DFT results

formula	space group	case	method	result
calcite-type gallium borate	-	temperature: 300	Boltzmann equation in r2SCAN	directionally averaged lattice thermal conductivity κ_L at 300 K from the r2SCAN phonon BTE 17.11 W/m·K; lowest directional κ_L at 300 K (r2SCAN) 16.9 W/m·K; κ_L anisotropy (max/min) at 300 K from the r²SCAN phonon BTE 1.03; average frequency-normalised phonon linewidth at 300 K (Boltzmann transport, r2SCAN) 1.09 %; coherence fraction κ_C/(κ_P + κ_C) at 300 K from r2SCAN BTE calculations 2.10 %
HgIn2Te4	#146	temperature: 300	Boltzmann equation in r2SCAN+rVV10	directionally averaged lattice thermal conductivity κ_L at 300 K from the r2SCAN phonon BTE 0.83 W/m·K; minimum over directions of the lattice thermal conductivity κ_l at 300 K from r2SCAN Boltzmann transport 0.81 W/m·K; κ_L anisotropy (max/min) at 300 K from the r²SCAN phonon BTE 1.10; average frequency-normalised phonon linewidth at 300 K (Boltzmann transport, r2SCAN) 2.32 %; coherence fraction κ_C/(κ_P + κ_C) at 300 K from r2SCAN BTE calculations 9.14 %